Computed values

Li2B2O4(OH)4 (P2_1/c), at 300 K; r²SCAN+rVV10; 50% thermal conductivity accumulation frequency at 100 nm grain size 77 cm^-1; 90% thermal conductivity accumulation frequency at 100 nm grain size 153 cm^-1
BaMn3(P2O7)2 (P2_1/c), at 300 K; r²SCAN+U; 50% thermal conductivity accumulation frequency at 100 nm grain size 56 cm^-1; 90% thermal conductivity accumulation frequency at 100 nm grain size 186 cm^-1
Sc3ZrO6 (P2_1/m), at 600 K; r2SCAN; 50% thermal conductivity accumulation frequency at 100 nm grain size 125 cm^-1; 90% thermal conductivity accumulation frequency at 100 nm grain size 289 cm^-1
Ba3VS5 (Pnma), at 300 K; r²SCAN+rVV10; 50% thermal conductivity accumulation frequency at 100 nm grain size 35 cm^-1; 90% thermal conductivity accumulation frequency at 100 nm grain size 110 cm^-1
beta-MoB (Cmcm), at 300 K; r2SCAN; 50% thermal conductivity accumulation frequency at 100 nm grain size 157 cm^-1; 90% thermal conductivity accumulation frequency at 100 nm grain size 208 cm^-1
LiScS2 (R-3m), at 300 K; r2SCAN; 50% thermal conductivity accumulation frequency at 100 nm grain size 119 cm^-1; 90% thermal conductivity accumulation frequency at 100 nm grain size 289 cm^-1
HgZnTe2 (R3m), at 300 K; r²SCAN+rVV10; 50% thermal conductivity accumulation frequency at 100 nm grain size 50 cm^-1; 90% thermal conductivity accumulation frequency at 100 nm grain size 86 cm^-1
cobalt(II) iodate (Co(IO3)2) (P2_1), at 300 K; r2SCAN; 50% thermal conductivity accumulation frequency at 100 nm grain size 47 cm^-1; 90% thermal conductivity accumulation frequency at 100 nm grain size 121 cm^-1